First-principles data

HSE06 predicts that monoclinic Rb2Te5 in C2/m has a unit cell volume of 567.5 Å³ and a number of atoms in the cell of 14.
PBE gives hexagonal Ga2Ca in P63/mmc a unit cell volume of 130.6 Å³ and a number of atoms in the cell of 6.
r2SCAN gives tetragonal GaMo2Si3 in P4mm a cell volume of 83.04 Å³ and a number of formula units Z of 1.
r²SCAN+U gives monoclinic MoNiSr2O6 in P21/c a cell volume (20 atoms) of 244.0 Å³.
PBEsol predicts that rhombohedral Au2MgBa in R-3m has a cell volume (hexagonal axes) of 312.3 Å³ and a number of formula units Z of 3.
r2SCAN gives hexagonal SnZr4C2Sb in P-6m2 a unit-cell volume of 144.6 Å³ and a number of formula units Z of 1.
SG4 predicts that rhombohedral Tl2FBr in R-3m has a unit cell volume (hexagonal axes) of 326.8 Å³ and a number of formula units Z of 3.
r2SCAN gives LaNi2Pt3 in P6/mmm a cell volume (Z = 1) of 100.9 Å³ and a volume per atom of 16.82 Å³.
r²SCAN+rVV10 gives cubic RuMnNbTi in F-43m a cell volume (Z = 4) of 228.9 Å³ and a volume per atom of 14.31 Å³.
PBEsol gives tetragonal Zn2La4SrBaO10 in I422 a unit-cell volume (36 atoms) of 529.6 Å³.
r2SCAN predicts that cubic ScY3O6 in Ia-3 has a volume of the unit cell of 1131 Å³ and a number of formula units Z of 8.
PET-OMat-S (machine-learned potential) gives cubic WO3 a cell volume V of 57.39 Å³ and a number of formula units Z of 1.
r2SCAN gives T′-CuLa2O4 a conventional cell volume (14 atoms) of 201.1 Å³ and a volume per atom of 14.36 Å³.
MACE-MPA-0 (machine-learned potential) predicts that tetragonal NbScSr2O6 in P4/mmm has a cell volume V (Z = 1) of 138.2 Å³.
LDA predicts that cubic PdTe2 in Pa-3 has a cell volume V (Z = 4) of 284.7 Å³.
optB88-vdW predicts that trigonal SnHfSe2Te2 in P-3m1 has a cell volume V of 177.7 Å³ and a number of atoms in the cell of 6.
PBE gives MgZnS2 in P-4m2 a cell volume V of 86.38 Å³, a number of atoms in the cell of 4 and a volume per atom of 21.60 Å³.
r2SCAN gives Pt2CoIn in P4/mmm a unit cell volume (Z = 1) of 62.10 Å³ and a volume per atom of 15.52 Å³.
r2SCAN predicts that tetragonal RuLaBa2S2O4 in I4/mmm (remark: not the ground state) has a unit cell volume (Z = 2) of 390.9 Å³.
optPBE-vdW gives tetragonal Pd3CaB in P4mm a cell volume (Z = 1) of 80.31 Å³.
HSE06 gives tetragonal SnAu2Ag2Sb in P4mm a cell volume of 123.5 Å³ and a number of atoms in the cell of 6.
PBEsol predicts that rhombohedral MoVN2 in R-3m has a cell volume (hexagonal axes, 12 atoms) of 110.2 Å³.
PBEsol predicts that orthorhombic CaSrAsI in Pmm2 has a volume of the unit cell (4 atoms) of 172.4 Å³ and a volume per atom of 43.09 Å³.
LDA gives orthorhombic IrPtZr2Si2 in Pmn21 a cell volume V of 187.2 Å³, a number of formula units Z of 2 and a volume per atom of 15.60 Å³.